Computed values

α-W(110)/ferroelectric orthorhombic HfO2(110) interface, coincidence cell 3 by r2SCAN+rVV10 => shortest film–substrate distance 2.02 Å, dipole-induced potential shift at the interface 2.15 eV
ThSe(100)/Ba2In2O5(100) interface by r2SCAN+rVV10 => shortest film–substrate distance 1.98 Å
Ag(111)/KAgO(110) interface, coincidence cell 2 by r2SCAN+rVV10 => shortest film–substrate distance 2.69 Å, dipole-induced potential shift at the interface 2.21 eV
Pm-3m NbRh3(100) on Fm-3m CdF2(111), fit 3 by r2SCAN+rVV10 => shortest film–substrate distance 1.96 Å, dipole-induced potential shift at the interface -0.188 eV
R3c BiFeO3(11-20) on F-43m LiZnP(110) by r2SCAN+rVV10 => shortest film–substrate distance 1.84 Å
LaBi(100)/CdTe(100) interface by r2SCAN+rVV10 => shortest film–substrate distance 3.19 Å, dipole-induced potential shift at the interface -0.721 eV
cubic C(100)/KErS2(10-11) interface by r2SCAN+rVV10 => shortest film–substrate distance 1.70 Å
P21/c MoO2(10-1) on P42/mnm MgH2(100) by r2SCAN+rVV10 => shortest film–substrate distance 1.79 Å, dipole-induced potential shift at the interface 1.30 eV